Experimentally, AlP (F-43m) has a formation enthalpy of -39.8 kcal/mol, or -0.863 eV/atom (298 K). When B1 aluminium phosphide is calculated with r2SCAN+rVV10, the E$_{f}$ is -0.4 eV per atom.

We ran r2SCAN on Pt$_{4}$SrGe$_{2}$ (P4$_{2}$/mnm) and found that its E$_{f}$ is -0.7 eV per atom.

Experimentally, GaS (P63/mmc) has a formation enthalpy of -46.4 kcal/mol (298 K, combustion calorimetry). When β-gallium(II) sulfide (P6$_{3}$/mmc) is calculated with HSE06+D3, the E$_{f}$ is -0.8 eV per atom.

When Bi$_{2}$Mg (Cmcm) is calculated with r2SCAN+rVV10, the E$_{f}$ is 0.0 eV per atom.

When GdRh2In (P4/mmm) is calculated with r2SCAN, the E$_{f}$ is -0.8 eV per atom.

We ran r2SCAN+rVV10 on U$_{3}$K$_{4}$Se$_{9}$ (P321) and found that its E$_{f}$ is -1.5 eV per atom.

We ran r2SCAN on Ga$_{6}$P$_{5}$As (P31m) and found that its E$_{f}$ is -0.5 eV per atom.

When C$_{14}$H$_{11}$N$_{3}$S (C2) is calculated with r2SCAN+rVV10, the E$_{f}$ is 0.0 eV per atom.

We ran r2SCAN on IrRh$_{3}$La$_{2}$Sb$_{4}$ (P-4m2) and found that its E$_{f}$ is -0.9 eV per atom.

We ran r2SCAN+rVV10 on AlIn$_{4}$Li$_{2}$As$_{3}$Se$_{4}$ (C2) and found that its E$_{f}$ is -0.8 eV per atom.

When AgMo (Amm2) is calculated with vdW-DF-C09 (remark: doubtful: it includes the strain energy of another functional's geometry), the E$_{f}$ is 0.5 eV per atom.

We ran r2SCAN on Zn$_{5}$Sr (P6/mmm) and found that its E$_{f}$ is -0.2 eV per atom.

When Rb$_{2}$GeBr$_{6}$ (Fm-3m) is calculated with r2SCAN+rVV10, the E$_{f}$ is -1.3 eV per atom.

We ran r2SCAN on IrNi$_{4}$Mn (Cmmm) and found that its E$_{f}$ is -0.1 eV per atom.

When PtTiSi (P-62m) is calculated with BLYP, the E$_{f}$ is -0.8 eV per atom.

When Ag6InSn (Fm-3m) is calculated with GAM, the E$_{f}$ is 0.0 eV per atom.